DFT results

scandium dioxide (P4<sub>2</sub>/mnm, no. 136) was studied in DFT-HSE06, where its unit cell volume (6 atoms) equals 75.89 Å³ and its volume per atom equals 12.65 Å³.
the Mo-W-Al compound Mo<sub>2</sub>WAl<sub>9</sub> (Fmmm, no. 69) was studied in DFT-PBEsol, where its volume of the conventional unit cell equals 714.8 Å³, its number of atoms in the cell equals 48 and its volume per atom equals 14.89 Å³.
CsNa<sub>2</sub>YCl<sub>6</sub> (cesium sodium yttrium chloride) (P2<sub>1</sub>, no. 4) was studied in r2SCAN+rVV10, where its unit-cell volume equals 556.4 Å³ and its number of atoms in the cell equals 20.
Within SevenNet-0 (machine-learned potential), SrMg<sub>2</sub>P<sub>2</sub>O<sub>8</sub> (P-3, no. 147) is found to have a cell volume V (Z = 1) of 191.1 Å³ and a volume per atom of 14.70 Å³.
Within DFT-r2SCAN, Na<sub>6</sub>Cd<sub>7</sub>S<sub>10</sub> (sodium cadmium sulfide) (Cm, no. 8) is found to have a unit cell volume of 1088 Å³ and a number of atoms in the cell of 46.
Within DFT-PBEsol, PbSn<sub>2</sub>ZnTe<sub>4</sub> (lead tin zinc telluride) (P4mm, no. 99) is found to have a cell volume V of 238.3 Å³ and a number of formula units Z of 1.
Within PET-OMat-S (machine-learned potential), Cr3Si-type Ti<sub>3</sub>Pt is found to have a cell volume of 128.1 Å³ and a number of formula units Z of 2.
Within MACE-MPA-0 (machine-learned potential), Nb<sub>4</sub>AuSiC<sub>2</sub> (P-6m2, no. 187) is found to have a unit cell volume (Z = 1) of 116.6 Å³.
Within DFT-r2SCAN, CrRh (Pmma) is found to have a cell volume V of 50.25 Å³ and a number of atoms in the cell of 4.
MgSrO<sub>4</sub> (magnesium strontium oxide) (I422, no. 97) was studied in DFT-r2SCAN, where its unit cell volume equals 138.9 Å³ and its number of formula units Z equals 2.
Within DFT (LDA), TiTa2Si6 (C222) is found to have a cell volume of 249.5 Å³ and a number of atoms in the cell of 18.
Within DFT (LDA), PbZnSe2 (R-3m) is found to have a unit cell volume (hexagonal axes) of 623.2 Å³, a number of formula units Z of 6 and a volume per atom of 25.97 Å³.